Simulation summary

With DFT (LDA), we obtain for 1T-HfTe2 (P-3m1) a unit-cell volume (3 atoms) of 83.07 Å³.
With MACE-MPA-0 (machine-learned potential), we obtain for MgSn3Se4 (Pm-3m, no. 221) a unit-cell volume of 209.7 Å³, a number of formula units Z of 1 and a volume per atom of 26.21 Å³.
Calculations on B2 BeTi with DFT-PBEsol yield a unit-cell volume of 24.51 Å³, a number of atoms in the cell of 2 and a volume per atom of 12.26 Å³.
Calculations on Li2S (P6_3/mmc, no. 194) with DFT-PBE yield a unit-cell volume (Z = 2) of 84.95 Å³.
Calculations on Sr2Ca2Mg2Sb3As (Cm) with HISS yield a unit-cell volume of 615.3 Å³ and a number of atoms in the cell of 20.
Calculations on PbSc2HfO6 (P4/mmm, no. 123) with SevenNet-0 (machine-learned potential) yield a unit-cell volume of 129.0 Å³, a number of formula units Z of 1 and a volume per atom of 12.90 Å³.
With DFT (r2SCAN), we obtain for Ba2NiRuTe6 (P2, no. 3) a unit-cell volume (80 atoms) of 2535 Å³ and a volume per atom of 31.69 Å³.
With DFT-PBEsol, we obtain for vacancy-ordered double perovskite Rb2PtBr6 a unit-cell volume of 1114 Å³ and a number of formula units Z of 4.
Calculations on GeAl2O4 (Ama2) with DFT-PBEsol yield a unit-cell volume of 383.8 Å³, a number of formula units Z of 4 and a volume per atom of 13.71 Å³.
With HSEsol, we obtain for MoWC2 (P-6m2) a unit-cell volume of 40.26 Å³ and a number of formula units Z of 1.
Calculations on MnCuPd2 (Pmmm, no. 47) with PET-OMat-S (machine-learned potential) (remark: not the ground state) yield a unit-cell volume (Z = 1) of 57.15 Å³ and a volume per atom of 14.29 Å³.
Calculations on SnNb2O6 (C2/c) with rev-vdW-DF2 yield a unit-cell volume (36 atoms) of 471.6 Å³ and a volume per atom of 13.10 Å³.